Simulation summary

Formula; Space group; Case; Functional; Remark; Result; experiment
MgTiIr2; P4/mmm, no. 123; -; r2SCAN; -; formation energy -0.85 eV per atom; -
InGa3Sb4; Pmm2, no. 25; -; PBEsol; -; volume 30.0 Å³ per atom; -
SrMg2Pb2; I4/mmm, no. 139; -; PBEsol; -; "density 6.101 g/cm³; mean distance to the nearest neighbour 3.073 Å; lattice constant a 5.016 Å; lattice constant c 11.91 Å; mean distance from the Pb site to its 4 nearest neighbours 2.959 Å"; -
Ca6RhAg5; Cmmm, no. 65; -; r2SCAN; -; "permittivity at 633 nm (ε1) -9.6; permittivity at 633 nm (ε2) 8.3"; -
BiSnSe; Cm; -; r2SCAN+rVV10; -; "nearest neighbours (Sn–Se) 2.71 Å; nearest neighbours (Bi–Bi) 3.00 Å"; -
Hg4Br3Cl3I2; Fmm2, no. 42; -; HSE06+D3(BJ); doubtful; hole mass (harmonic mean over directions) 0.835 m_e; -
Sr2MnTaO6; P21/c; -; r2SCAN+U; -; "elastic constant (C44) 87.5 GPa; elastic constant (C55) 88.7 GPa; elastic constant (C66) 76.6 GPa; elastic constant (C15) -16.4 GPa; elastic constant (C25) -1.2 GPa; elastic constant (C35) 3.4 GPa"; -
AlN; -; vacancy-Si pair (V_{N}–Si_{Al}); r2SCAN; Si_Al–v_N(+4) may not be converged; binding energy (positive if they attract) (Si_Al(+1) + v_N(+3) → Si_Al–v_N(+4)) -1.62 eV; -
C12H16OSe2; P-1, no. 2; -; r2SCAN+rVV10; -; formation energy -0.09 eV per atom; -
TaFeRhGa; F-43m, no. 216; -; r2SCAN; metallic, and in good metals electrons carry most of the heat; "bulk over shear modulus 2.61; longitudinal sound speed 5.13 km/s; transverse sound speed 2.58 km/s; mean sound speed 2.89 km/s; Debye temperature 357 K; minimum lattice thermal conductivity 0.98 W/(m K)"; -
Cs3Tb2DyS6; C2/m; -; r2SCAN+rVV10; -; "hole mass (along b) 0.70 m_e; hole mass (along a) 0.70 m_e; hole mass (normal to the ab plane) 4.8 m_e"; -
monoclinic ZrO2; P21/c; Al on Zr's site next to Mg on Zr's site; PBE0; -; binding energy (positive if they attract) (Al_Zr(-1) + Mg_Zr(-2) → Al_Zr–Mg_Zr(-3)) -0.12 eV; -
MgGeZn2O4; I-42m; -; PBEsol; -; "density 4.755 g/cm³; mean distance to the nearest neighbour 2.001 Å; lattice constant a 4.704 Å; lattice constant c 9.205 Å; mean distance from the Ge site to its 4 nearest neighbours 2.134 Å"; -
Be4ZrN4; Cmcm, no. 63; -; r2SCAN; -; "shear modulus 120 GPa; Young's modulus 300 GPa"; -
Sr15LaBi12Br4; Im-3m, no. 229; -; LDA; -; "density 6.32 g/cm³; energy above competing phases 124 meV/atom; states at Fermi level 0.61 per eV per atom"; -
rhombohedral Mn5Al8; -; -; PBEsol+DMFT at 600 K with a fixed double counting, paramagnetic; -; "paramagnet's gap by DMFT 0.0 eV; largest instantaneous local moment along one axis by DMFT 2.87 μB; lasting local moment by DMFT 2.31 μB"; -
CdSe; P63mc, no. 186; -; r2SCAN and r2SCAN+rVV10; -; highest polar longitudinal frequency 206 cm-1; CdSe (hexagonal, P63mc): zone-centre LO phonon = 210 cm⁻¹ (298 K)
Zn2Ge3O8; P4332, no. 212; wavelength: 248, thickness: 2000, diameter: 80, bias: 5, gap: HSE06, bands: semilocal, electron mobility: 70; a photodiode's simulation (drift-diffusion from r2SCAN and HSE06, with an input set by hand); with an input set by hand; "photodiode bandwidth 5.52 GHz; quantum efficiency at 248 nm 100 %; bandwidth-efficiency product 5.52 GHz; saturation current density 474.6 A/cm²"; -
MnRh2Se4; Fd-3m, no. 227; at 300 K; r2SCAN; -; "frequency below which heat is carried in 100 nm grains (50%) 66 cm-1; frequency below which heat is carried in 100 nm grains (90%) 156 cm-1"; -
LaPtSi; P-6m2; -; r2SCAN; -; volume 22.4 Å³ per atom; -
Ba2Au4Zn3Bi; P-4m2, no. 115; -; r2SCAN; -; "permittivity at 633 nm (ε1) -9.2; permittivity at 633 nm (ε2) 17"; -
Sr3Al2Si2; Immm, no. 71; -; r2SCAN; metallic, and in good metals electrons carry most of the heat; "electronic thermal conductivity by Wiedemann Franz at 300 K 13 W/(m K); bulk over shear modulus 1.35; longitudinal sound speed 5.37 km/s; transverse sound speed 3.28 km/s; mean sound speed 3.62 km/s; Debye temperature 355 K; minimum lattice thermal conductivity 0.72 W/(m K)"; -
Ca2CuSnGeAs; P63mc, no. 186; -; r2SCAN; -; volume 23.7 Å³ per atom; -
AgIn5Te4Se4; P-42m, no. 111; -; r2SCAN+rVV10 and r2SCAN; -; "largest shear thickness coupling k2 1.5 %; largest clamped film e31f 0.18 C/m²; largest harvesting figure 0.3 GPa"; -